Computed values

TlUTiTe5 (#51)
functional: r2SCAN+rVV10
calculated band gap with SOC: 0.00 eV

PtPS (#198)
functional: HSE06
calculated band gap with SOC: 0.00 eV

SrPt2InSn (#11)
functional: r2SCAN
calculated band gap with SOC: 0.00 eV

TaCoAs (#62)
functional: r2SCAN
calculated band gap with SOC: 0.00 eV

Sc4AuGaC2 (P-6m2)
functional: r2SCAN
calculated band gap with SOC: 0.00 eV

LaPt4In4 (#194)
functional: r2SCAN
calculated band gap with SOC: 0.00 eV

TaNiSe3 (#40)
functional: HSE06
calculated band gap with SOC: 0.00 eV

Cu16BeGa6ZrB8S32 (#81)
functional: r2SCANh
calculated band gap with SOC: 1.59 eV
density: 4.23 g/cc
signed distance to the hull of all other phases (positive above): 24 meV per atom

YSn3S6 (P21/m)
functional: HSE06
calculated band gap with SOC: 0.00 eV

Co3GeSb5 (#10)
functional: r2SCAN
calculated band gap with SOC: 0.00 eV

Hf5Zr (#189)
functional: r2SCAN
calculated band gap with SOC: 0.00 eV

Co2TiTe3 (#11)
functional: r2SCAN+rVV10
calculated band gap with SOC: 0.00 eV

Ge0.927C0.073 (#227), random mixed crystal
functional: HSE06
calculated band gap with SOC: 0.10 eV

Tb2AuAl6Si4 (#166)
functional: r2SCAN
remark: 4f levels left out
calculated band gap with SOC: 0.00 eV

CaYAu2Ga4 (#38)
functional: r2SCAN
calculated band gap with SOC: 0.00 eV

Cm2SiCl2 (#164)
functional: r2SCAN+rVV10
calculated band gap with SOC: 0.15 eV

Sc0.625Bi0.375VO4 (I41/amd), random alloy
functional: HSE06
calculated band gap with SOC: 3.69 eV

Y2CoIrB2N2 (#115)
functional: r2SCAN
calculated band gap with SOC: 0.00 eV

TaRu5Ga4 (#123)
functional: r2SCAN
calculated band gap with SOC: 0.00 eV

SrZn3Sb3 (#148)
functional: HSE06
calculated band gap with SOC: 0.00 eV

Y4SnTe3 (#139)
functional: HSE06
calculated band gap with SOC: 0.00 eV

La3IrAl3Sn2 (P-62m)
functional: r2SCAN
calculated band gap with SOC: 0.00 eV

Ba6Pd2Au (#12)
functional: r2SCAN+rVV10
calculated band gap with SOC: 0.00 eV

HfTiMnIn (P4mm)
functional: r2SCAN
calculated band gap with SOC: 0.00 eV